Crystal & Symmetry & Theory & Result \\
\hline
titanium tantalum oxide TiTaO4 & Cmmm, orthorhombic & PBE & total magnetic moment per formula unit 0.53 μB \\
Cu5GaRuV6O23 & P21 & r2SCAN+U+rVV10 & magnetic moment 8.00 μB per formula unit \\
CsClO2 & Cmcm & r2SCAN+rVV10 & net moment 0.00 μB per formula unit \\
zirconium niobium oxide Zr5Nb2O12 & Imm2, orthorhombic & r²SCAN & magnetic moment 0.00 μB per formula unit \\